Calculated properties

We ran DFT (r2SCAN) on B4Fe (Immm) and found that its C11 is 553 GPa, its C12 is 141 GPa, its C13 is 120 GPa, its C22 is 486 GPa, its C23 is 48.8 GPa and its C33 is 989 GPa.
We ran r²SCAN+rVV10 on Ca4Se5Y (I4/m) and found that its C11 is 131 GPa, its C12 is 29.8 GPa, its C13 is 18.5 GPa, its C33 is 146 GPa, its C44 is 29.9 GPa and its C66 is 41.6 GPa.
We ran DFT (r2SCAN) on GeIrSc2 (P2_1/m) and found that its C44 is 73.7 GPa, its C55 is 24.5 GPa, its C66 is 78.5 GPa, its C15 is 18.4 GPa, its C25 is 6.2 GPa and its C35 is -0.3 GPa.
When SnZn2 (Imm2) is calculated with DFT (r2SCAN), the C11 is 107 GPa, the C12 is 49.6 GPa, the C13 is 40.2 GPa, the C22 is 115 GPa, the C23 is 47.0 GPa and the C33 is 94.5 GPa.
When CaMgAg2 (R-3m) is calculated with DFT (r2SCAN), the C11 is 85.9 GPa, the C12 is 40.4 GPa, the C13 is 25.4 GPa, the C33 is 24.0 GPa, the C44 is 21.3 GPa and the C14 is 6.6 GPa.
We ran r²SCAN+rVV10 on C4H8Br2CdO4Pb2 (P-1) and found that its C24 is -3.1 GPa, its C25 is 0.4 GPa, its C26 is 1.8 GPa, its C34 is 6.7 GPa, its C35 is -0.2 GPa and its C36 is 1.4 GPa.
When Ge2IrRh (Pmn2_1) is calculated with DFT (r2SCAN), the C11 is 167 GPa, the C12 is 150 GPa, the C13 is 157 GPa, the C22 is 365 GPa, the C23 is 137 GPa and the C33 is 272 GPa.
When MgCu4Ge2 (R-3m) is calculated with DFT (r2SCAN), the C11 is 180 GPa, the C12 is 91.3 GPa, the C13 is 59.7 GPa, the C33 is 97.4 GPa, the C44 is 16.1 GPa and the C14 is 16.5 GPa.
We ran DFT (r2SCAN) on Li6Nb2O7 (P-1) and found that its C24 is -18.4 GPa, its C25 is -11.0 GPa, its C26 is -7.1 GPa, its C34 is 5.2 GPa, its C35 is -7.1 GPa and its C36 is -12.6 GPa.
We ran DFT (r2SCAN) on Mg2NiZn2 (C2/c) and found that its C46 is 7.2 GPa.
When Ag2BaHfSe4 (I222) is calculated with r²SCAN+rVV10, the C44 is 9.8 GPa, the C55 is 6.2 GPa and the C66 is 17.4 GPa.
When Sr4PdPt3 (Pmm2) is calculated with DFT (r2SCAN), the C44 is 31.7 GPa, the C55 is 24.5 GPa and the C66 is 28.1 GPa.